Simulation summary

La2Ru5Ga9 (space group I4/mmm) by DFT (r2SCAN) => unscreened Drude plasma frequency ħω_p 2.32 eV, unscreened plasma energy (minimum over polarisation directions) 2.07 eV, energy of the lowest-lying plasmon 15.20 eV, solar energy absorption of an opaque layer 51 %, fraction of daylight transmitted by a 10-nm-thick film 25 %, hyperbolic window width 0.00 eV
Zr3Zn2Al (space group P4/mmm) by DFT (r2SCAN) => unscreened Drude plasma frequency ħω_p 3.66 eV, unscreened plasma energy (minimum over polarisation directions) 2.94 eV, energy of the lowest-lying plasmon 15.69 eV, quasi-static Q_LSPR (−ε1/ε2) at 633 nm 0.02, solar energy absorption of an opaque layer 43 %, fraction of daylight transmitted by a 10-nm-thick film 26 %
Zr4Te5Se (space group C2/m) by r2SCAN+rVV10 => unscreened Drude plasma frequency ħω_p 2.52 eV, unscreened plasma energy (minimum over polarisation directions) 1.03 eV, energy of the lowest-lying plasmon 17.73 eV, quasi-static Q_LSPR (−ε1/ε2) at 633 nm 0.04, solar energy absorption of an opaque layer 52 %, fraction of daylight transmitted by a 10-nm-thick film 36 %
Zr2RuGa3 (space group P63/mmc) by DFT (r2SCAN) => unscreened Drude plasma frequency ħω_p 2.43 eV, unscreened plasma energy (minimum over polarisation directions) 1.96 eV, energy of the lowest-lying plasmon 17.30 eV, solar energy absorption of an opaque layer 46 %, fraction of daylight transmitted by a 10-nm-thick film 23 %, hyperbolic window width 0.00 eV
Sc3ZnC4 (space group Immm) by DFT (r2SCAN) => unscreened Drude plasma frequency ħω_p 2.91 eV, unscreened plasma energy (minimum over polarisation directions) 2.70 eV, energy of the lowest-lying plasmon 12.56 eV, solar energy absorption of an opaque layer 54 %, fraction of daylight transmitted by a 10-nm-thick film 38 %, hyperbolic window width 0.00 eV
HfReSi (space group P-62m) by DFT (r2SCAN) => unscreened Drude plasma frequency ħω_p 2.35 eV, unscreened plasma energy (minimum over polarisation directions) 1.77 eV, energy of the lowest-lying plasmon 21.81 eV, solar energy absorption of an opaque layer 52 %, fraction of daylight transmitted by a 10-nm-thick film 16 %, hyperbolic window width 0.00 eV
CaGa2Bi (space group P4/mmm) by DFT (r2SCAN) => unscreened Drude plasma frequency ħω_p 6.68 eV, unscreened plasma energy (minimum over polarisation directions) 6.39 eV, energy of the lowest-lying plasmon 12.49 eV, quasi-static Q_LSPR (−ε1/ε2) at 633 nm 0.89, solar energy absorption of an opaque layer 22 %, fraction of daylight transmitted by a 10-nm-thick film 19 %
Rh3As2 (space group P21/m) by DFT (r2SCAN) => unscreened Drude plasma frequency ħω_p 3.20 eV, unscreened plasma energy (minimum over polarisation directions) 2.72 eV, energy of the lowest-lying plasmon 20.71 eV, solar energy absorption of an opaque layer 46 %, fraction of daylight transmitted by a 10-nm-thick film 21 %, hyperbolic window width 0.00 eV